According to r²SCAN, Na3Tl5 in I4/mmm has a mean Na Bader volume of 10.8 Å3 and a mean Tl Bader volume of 37.9 Å3.

At the HSE level, MgCd2ZnO4 in #25 shows a theoretical energy gap of 0.16 eV.

According to r²SCAN+SOC, Pt3Ag in #139 has a density of states within about 0.4 eV of the Fermi energy of 0.993 states/eV per atom.

According to r²SCAN, NiPt4Cu4 in #139 has a magnetization M of 0.00 μ_B/atom.